Calculated properties

- Ba₄OS₃ (space group No. 12), at the lattice parameters of Ra₄S₃O: PBEsol minimum optical phonon frequency ω_min at the Γ point (imaginary modes negative) -111.9 cm^-1, average high-frequency dielectric constant 4.934, n_∞ (orientational average) 2.221